According to r2SCAN shifted to the HSE06 gap, Li2MgHgF8 in Cmmm has a calculated onset above band gap of 0.15 eV, an onset of direct absorption at 10 per μm of 1.68 eV and an efficiency of an ideal solar cell 0.5 μm thick by direct absorption of 27.5 %.
At the r2SCAN+rVV10 shifted to the HSE06 gap level, Na3BaSr2BiSb2 in Amm2 shows a calculated onset above band gap of 0.26 eV, an onset of direct absorption at 10 per μm of 2.05 eV, a direct absorption at 589 nm of 11 per μm and an efficiency of an ideal solar cell 0.5 μm thick by direct absorption of 27.2 %.
At the r2SCAN+rVV10 shifted to the HSE06 gap level, Cs2RhO3 in Cmcm shows a calculated onset above band gap of 0.02 eV, an onset of direct absorption at 10 per μm of 2.11 eV and an efficiency of an ideal solar cell 0.5 μm thick by direct absorption of 8.9 %.
According to r2SCAN+rVV10 shifted to the HSE06 gap, Rb3Nd2TbTe6 in C2/m (remark: 4f levels left out) has a calculated onset above band gap of 0.79 eV, an onset of direct absorption at 10 per μm of 2.81 eV, a direct absorption at 589 nm of 0.00 per μm and an efficiency of an ideal solar cell 0.5 μm thick by direct absorption of 6.0 %.
At the r2SCAN shifted to the HSE06 gap level, RaCe2MnS5 in I4/mcm shows a calculated onset above band gap of 0.18 eV, an onset of direct absorption at 10 per μm of 3.98 eV, a direct absorption at 589 nm of 0.00 per μm and an efficiency of an ideal solar cell 0.5 μm thick by direct absorption of 13.0 %.
According to r2SCAN shifted to the HSE06 gap, CdAlNpO6 in P-31c has a calculated onset above band gap of 0.10 eV, an onset of direct absorption at 10 per μm of 3.76 eV, a direct absorption at 589 nm of 0.00 per μm and an efficiency of an ideal solar cell 0.5 μm thick by direct absorption of 7.8 %.
According to r2SCAN shifted to the HSE06 gap, LiIrF6 in R-3 has a calculated onset above band gap of 0.04 eV, an onset of direct absorption at 10 per μm of 2.00 eV, a direct absorption at 589 nm of 14 per μm and an efficiency of an ideal solar cell 0.5 μm thick by direct absorption of 13.9 %.
At the r2SCAN shifted to the HSE06 gap level, BiFeIO6 in P-31c shows a calculated onset above band gap of 0.19 eV, an onset of direct absorption at 10 per μm of 1.45 eV and an efficiency of an ideal solar cell 0.5 μm thick by direct absorption of 27.5 %.
At the r2SCAN+rVV10 shifted to the HSE06 gap level, CsRbCu2Se2 in P21/m shows a calculated onset above band gap of 0.01 eV, an onset of direct absorption at 10 per μm of 2.79 eV, a direct absorption at 589 nm of 0.00 per μm and an efficiency of an ideal solar cell 0.5 μm thick by direct absorption of 10.1 %.
At the r2SCAN shifted to the HSE06 gap+SOC level, PbCdI4 in C2/m shows a calculated onset above band gap of 0.11 eV, an onset of direct absorption at 10 per μm of 3.04 eV, a direct absorption at 589 nm of 0.00 per μm and an efficiency of an ideal solar cell 0.5 μm thick by direct absorption of 7.7 %.
At the r2SCAN shifted to the HSE06 gap level, Tl2CrZr2S6 in C2/m shows a calculated onset above band gap of 0.02 eV, an onset of direct absorption at 10 per μm of 1.12 eV, a direct absorption at 589 nm of 5.8 per μm and an efficiency of an ideal solar cell 0.5 μm thick by direct absorption of 29.7 %.
According to r2SCAN shifted to the HSE06 gap, Cu6OF11 in P1 has a calculated onset above band gap of 0.07 eV, an onset of direct absorption at 10 per μm of 1.81 eV, a direct absorption at 589 nm of 11 per μm and an efficiency of an ideal solar cell 0.5 μm thick by direct absorption of 26.6 %.